With GGA-PBEsol, we obtain for LiIn3 (I4/mmm) a volume of the unit cell (8 atoms) of 179.7 Å³.